RPBE run on marcasite-type OsAs₂ finished: unit cell volume (6 atoms) = 105.8 Å³
r²SCAN+rVV10 run on rhombohedral PrAlO₃ finished: unit cell volume (hexagonal axes) = 320.1 Å³, number of atoms in the cell = 30
r²SCAN run on hexagonal MnScO₃ finished: unit cell volume = 327.0 Å³, number of formula units Z = 6
r²SCAN+rVV10 run on monoclinic CaNb₂O₆ [C2/m] finished: unit cell volume = 245.0 Å³, number of formula units Z = 2